HSEsol gives Ag2ZnSnTe3S (#8) a volume of the conventional unit cell of 458.2 Å³, a number of atoms in the cell of 16 and a volume per atom of 28.64 Å³.
r2SCAN+rVV10 predicts that Sn4Se3S5 (#160) has a volume of the conventional unit cell (hexagonal axes) of 881.3 Å³ and a number of atoms in the cell of 36.
r2SCAN gives Y5InN6 (#10) a volume of the conventional unit cell of 172.3 Å³ and a number of atoms in the cell of 12.
PBEsol predicts that Lu4P2O3 (P-6m2) has a volume of the conventional unit cell (Z = 1) of 147.7 Å³.
PBEsol gives germanium monotelluride (GeTe) (#194) a volume of the conventional unit cell of 104.9 Å³ and a number of atoms in the cell of 4.
PBEsol predicts that HfCr3Zn2N2 (#8) has a volume of the conventional unit cell of 380.3 Å³, a number of formula units Z of 4 and a volume per atom of 11.88 Å³.
r2SCAN predicts that DyNi4Si (Cmmm) has a volume of the conventional unit cell of 158.6 Å³ and a number of formula units Z of 2.
MACE-MPA-0 (machine-learned potential) gives MgZn4S5 (#160) a volume of the conventional unit cell (hexagonal axes) of 624.9 Å³ and a number of formula units Z of 3.
r2SCAN+rVV10 gives CaY2Se2S2 (#10) a volume of the conventional unit cell of 186.6 Å³, a number of formula units Z of 1 and a volume per atom of 26.66 Å³.
r2SCAN+SOC predicts that Cs2CaCu2S4 (C2/m) has a volume of the conventional unit cell (18 atoms) of 463.0 Å³.
r2SCAN+rVV10 gives thallium antimony telluride (TlSbTe2) (#160) a volume of the conventional unit cell (hexagonal axes, Z = 3) of 406.8 Å³.
PET-OMat-S (machine-learned potential) gives TiWAl2Co2 (#115) a volume of the conventional unit cell of 161.5 Å³ and a number of atoms in the cell of 12.
r2SCAN+D3(BJ) predicts that ZrW2S6 (#12) has a volume of the conventional unit cell of 355.5 Å³ and a number of atoms in the cell of 18.
r2SCAN+rVV10 predicts that BaLa2Pt2Ga3 (R-3m) has a volume of the conventional unit cell (hexagonal axes) of 1266 Å³, a number of formula units Z of 6 and a volume per atom of 26.38 Å³.
PBEsol predicts that CeRhCoSnSi (#44) has a volume of the conventional unit cell (Z = 2) of 177.9 Å³.
r2SCAN gives Li17MnN6 (#71) a volume of the conventional unit cell of 529.4 Å³ and a number of atoms in the cell of 48.
MACE-MPA-0+D3(BJ) (machine-learned potential) predicts that LaOI (P4/nmm) has a volume of the conventional unit cell of 152.1 Å³ and a number of formula units Z of 2.
AM05 predicts that Pb4Sn2S2TeSe3 (#5) has a volume of the conventional unit cell (24 atoms) of 666.3 Å³.
r2SCAN gives HgMoO4 (I-4) a volume of the conventional unit cell of 229.2 Å³ and a number of atoms in the cell of 12.
PBE gives YCd4BiO4 (#123) a volume of the conventional unit cell of 190.1 Å³ and a number of atoms in the cell of 10.
HSE06 predicts that KCu3TiSe4 (#215) has a volume of the conventional unit cell (Z = 1) of 228.2 Å³.
PBEsol predicts that Cd2Hg2SeTe3 (#38) has a volume of the conventional unit cell of 526.9 Å³ and a number of formula units Z of 2.
LDA predicts that ZnHgTe2 (#156) has a volume of the conventional unit cell of 122.1 Å³ and a number of formula units Z of 1.
HSE06 predicts that BaPb3Se4 (#65) has a volume of the conventional unit cell of 498.2 Å³, a number of atoms in the cell of 16 and a volume per atom of 31.14 Å³.
PET-OMat-S (machine-learned potential) predicts that Fe2CoMn (#123) has a volume of the conventional unit cell of 45.18 Å³ and a number of formula units Z of 1.
PBEsol gives Cu2ZnBr4 (I-42m) a volume of the conventional unit cell of 345.0 Å³ and a number of atoms in the cell of 14.
r2SCAN+U gives BaV(BO3)2 (#148) a volume of the conventional unit cell (hexagonal axes) of 354.3 Å³ and a number of atoms in the cell of 30.
r2SCAN gives antiperovskite Nd3InC a volume of the conventional unit cell (5 atoms) of 135.3 Å³.
r2SCAN+rVV10 predicts that HgB2S4 (#2) has a volume of the conventional unit cell of 151.7 Å³ and a number of atoms in the cell of 7.
r2SCAN+rVV10 gives strontium gallate (SrGa2O4) (#14) a volume of the conventional unit cell (Z = 8) of 792.4 Å³.
PBEsol gives Al3GaTe6 (P1) a volume of the conventional unit cell of 311.0 Å³ and a number of atoms in the cell of 10.
vdW-DF-cx predicts that HfSiO4 (Cmmm) has a volume of the conventional unit cell (Z = 2) of 123.1 Å³ and a volume per atom of 10.25 Å³.